DFT (PBEsol) run on rutile SnO2 (remark: doubtful) finished: total (electronic + ionic) dielectric constant = 12.3; vs expt.: static permittivity 13 (cassiterite, natural mineral, dielectric-liquid separation method)